Task: estimate the DFT-r2SCAN result for Fe3Zn5 [Cmmm].
Answer: unit cell volume 205.0 Å³ and number of formula units Z 2

Q: What does DFT-r2SCAN give for NbVNi₂Sn₂ [No. 194]?
A: The unit cell volume (12 atoms) is 188.2 Å³.

Task: estimate the DFT-PBEsol result for SrAgAs [No. 216].
Answer: unit cell volume 301.0 Å³, number of formula units Z 4 and volume per atom 25.08 Å³

Q: What does DFT-PBE give for V2MnB2 [Pnnm]?
A: The unit cell volume is 188.4 Å³ and the number of atoms in the cell is 20.

Task: estimate the DFT-r2SCAN result for Na3PdSb [P213].
Answer: unit cell volume 452.0 Å³ and number of formula units Z 4

Task: estimate the MACE-MPA-0 (machine-learned potential) result for Ga₂Y₂BN₅ [No. 44].
Answer: unit cell volume (Z = 2) 253.8 Å³

Q: What does r2SCAN0 give for eta-AuSn4 [Ccce]?
A: The unit cell volume (20 atoms) is 499.2 Å³ and the volume per atom is 24.96 Å³.

Q: What does DFT-PBE give for fluorite-type LuH₂ [No. 225]?
A: The unit cell volume is 126.5 Å³ and the number of atoms in the cell is 12.

Task: estimate the DFT-r2SCAN result for Cu₂ZnSiTe₄ [No. 39].
Answer: unit cell volume (32 atoms) 851.2 Å³ and volume per atom 26.60 Å³

Task: estimate the DFT-r2SCAN result for La₂Pt₂Al [No. 127].
Answer: unit cell volume 238.0 Å³ and number of formula units Z 2

Q: What does DFT-r2SCAN give for Y₃Ga₂InN₆ [No. 12]?
A: The unit cell volume is 308.7 Å³ and the number of atoms in the cell is 24.

Task: estimate the PET-OMAD-S (machine-learned potential) result for w-BN.
Answer: unit cell volume (4 atoms) 23.49 Å³

Q: What does DFT-PBE give for LaTiAl₂O₆ [No. 164]?
A: The unit cell volume (10 atoms) is 118.6 Å³.

Task: estimate the vdW-DF-cx result for ScNaO2 [R-3m].
Answer: unit cell volume (hexagonal axes, Z = 3) 170.4 Å³ and volume per atom 14.20 Å³

Task: estimate the DFT-r2SCAN result for Cu₂HgPbSe₂Te₂ [No. 5].
Answer: unit cell volume (Z = 2) 452.3 Å³

Q: What does DFT-PBEsol give for Hg₂Cd₆S₇Se [No. 156]?
A: The unit cell volume is 407.0 Å³ and the number of formula units Z is 1.

Q: What does DFT-PBEsol give for WAu5 [R32]?
A: The unit cell volume (hexagonal axes) is 300.4 Å³ and the number of atoms in the cell is 18.

Q: What does PBE+U give for TlFeNbO₄ [No. 95]?
A: The unit cell volume (28 atoms) is 420.3 Å³.

Task: estimate the DFT-PBEsol result for Sr₂MgS₃ [No. 164].
Answer: unit cell volume 139.9 Å³ and number of atoms in the cell 6

Task: estimate the DFT (LDA) result for Ca₄SnGeTe₆ [No. 12].
Answer: unit cell volume 714.1 Å³, number of atoms in the cell 24 and volume per atom 29.75 Å³

Q: What does PET-OMat-S (machine-learned potential) give for Ti₄Fe₅Ga [No. 123]?
A: The unit cell volume (Z = 1) is 127.0 Å³.

Q: What does MACE-MPA-0 (machine-learned potential) give for Mn3CdZn2 [Cmmm]?
A: The unit cell volume (12 atoms) is 180.2 Å³ and the volume per atom is 15.02 Å³.

Q: What does DFT-r2SCAN give for KCuVSe₃ [No. 63]?
A: The unit cell volume is 545.5 Å³, the number of atoms in the cell is 24 and the volume per atom is 22.73 Å³.

Task: estimate the DFT-r2SCAN result for Hf2Ti3Ge4 [P21/c].
Answer: unit cell volume (Z = 2) 301.9 Å³

Task: estimate the DFT-r2SCAN result for Al₃C₂ [No. 164].
Answer: unit cell volume (5 atoms) 57.55 Å³ and volume per atom 11.51 Å³

Task: estimate the r2SCAN+rVV10 result for BiIn₃Te₄ [No. 71].
Answer: unit cell volume (Z = 2) 495.5 Å³

Q: What does PET-OMAD-S (machine-learned potential) give for SrCa₂CuN [No. 123]?
A: The unit cell volume is 117.2 Å³ and the number of atoms in the cell is 5.

Task: estimate the PET-OMat-S (machine-learned potential) result for TaRhAgCu [F-43m].
Answer: unit cell volume 247.1 Å³, number of formula units Z 4 and volume per atom 15.45 Å³

Task: estimate the vdW-DF2 result for Ni₂GaSi [No. 194].
Answer: unit cell volume (Z = 2) 110.4 Å³

Q: What does DFT-r2SCAN give for TaTiW2 [P2/m]?
A: The unit cell volume (Z = 1) is 65.68 Å³.

Task: estimate the DFT-PBE result for NaPd3O4 [Pm-3n].
Answer: unit cell volume (Z = 2) 187.8 Å³

Task: estimate the DFT-PBEsol result for Sr₂Ag₂NiO₂Se₂ [No. 139].
Answer: unit cell volume 312.5 Å³, number of atoms in the cell 18 and volume per atom 17.36 Å³